DFT results

Task: estimate the r²SCAN result for SnGa5Ti4 (P4/m).
Answer: distance to the convex hull 33 meV per atom, cohesive energy 4.07 eV/atom, density of states at the Fermi energy 0.38 per eV per atom, Sommerfeld constant without mass enhancement 8.9 mJ/(mol K²), density ρ 6.74 g/cc and SOC-corrected formation energy -0.453 eV/atom